Q: What does r2SCAN meta-GGA give for RbLuF4 (P4/mmm)?
A: The net magnetic moment per formula unit is 0.00 μB.

Q: What does DFT (PBE) give for tetragonal Hf2CrN3 (I4/mmm, No. 139) (remark: another spin order may be lower)?
A: The total spin moment is 2.49 μB per formula unit.

Q: What does r2SCAN meta-GGA give for tetragonal MoTc2Ge (P42/mmc, No. 131)?
A: The total spin moment per formula unit is 0.00 μB.

Q: What does r2SCAN+rVV10 give for tetragonal LaPdSb2 (P4/nmm, No. 129)?
A: The total spin moment per formula unit is 0.00 μB.

Q: What does r2SCAN+SOC give for monoclinic Ni2AgAu (P2/m, No. 10) (remark: another spin order may be lower)?
A: The magnetic moment is 1.18 μB per formula unit.

Q: What does HSEsol give for monoclinic Zn15PdSn8O32 (C2/m, No. 12)?
A: The magnetic moment is 0.00 μB per formula unit.

Q: What does PBE+U give for orthorhombic LiNiRhO4 (Imma, No. 74)?
A: The magnetic moment per formula unit is 0.01 μB.

Q: What does r2SCAN+rVV10 give for cubic LiPtIn2 (Fm-3m, No. 225)?
A: The net moment per formula unit is 0.00 μB.

Task: estimate the r2SCAN meta-GGA result for monoclinic Cs12Ag6F19 (P21/m, No. 11) (remark: the magnetic order is undecided).
Answer: magnetic moment 1.00 μB/formula unit

Task: estimate the r2SCAN meta-GGA result for tetragonal YFeBN (P4/nmm, No. 129).
Answer: net moment 0.00 μB per formula unit

Q: What does r2SCAN-L give for FeNi2Ag (R-3m) (remark: another spin order may be lower)?
A: The total magnetic moment is 4.10 μB per formula unit.

Task: estimate the DFT (PBEsol) result for rhombohedral NaHfZrTe3 (R3m, No. 160).
Answer: net magnetic moment 0.00 μB per formula unit